DFT results

Within r2SCAN, FeNi₂Te₂ (space group P2₁/m) is found to have a local magnetic moment on Fe of 2.94 μ_B. Ca3AgC (space group P-1) was studied in r2SCAN, where its 4d orbital population per Ag atom (occupied states) equals 9.9, its barycentre of the filled part of the Ag 4d band referenced to the Fermi energy equals -5.10 eV, its 2p orbital population per C atom (occupied states) equals 3.5 and its barycentre of the filled part of the C 2p band referenced to the Fermi energy equals -4.65 eV. lutetium sesquioxide (space group R3̄c) was studied in M06-SX, where its electron band mass equals 0.35 m0. Within HSE06, Ag₂EuSrAs₂ (space group P3̄m1) is found to have a computed smallest direct gap of 0.13 eV.